1. ordered PbS$_{0.25}$Se$_{0.75}$ (#166): PET-MAD-S 1.6 (machine-learned potential) conventional cell volume (hexagonal axes) 692.5 Å³, number of atoms in the cell 24
2. Na2PuCdSb2 (Pmc21): r2SCAN+rVV10 conventional cell volume 329.5 Å³, number of atoms in the cell 12
3. YPd$_{2}$Si (#194): r2SCAN+rVV10 conventional cell volume (8 atoms) 142.4 Å³
4. PdPS (#60): PET-MAD-S 1.6+D3(BJ) (machine-learned potential) conventional cell volume (Z = 8) 432.8 Å³
5. BaScSi (#129): LDA conventional cell volume 162.9 Å³, number of formula units Z 2
6. Na$_{3}$Tl$_{2}$Br$_{5}$ (#12): HSE06 conventional cell volume 641.8 Å³, number of atoms in the cell 20
7. InSbSTe2 (R3m): PBE+D3(BJ) conventional cell volume (hexagonal axes) 423.5 Å³, number of atoms in the cell 15, volume per atom 28.23 Å³
8. BaAg$_{2}$SiTe$_{3}$Se (#35): WC conventional cell volume (32 atoms) 931.5 Å³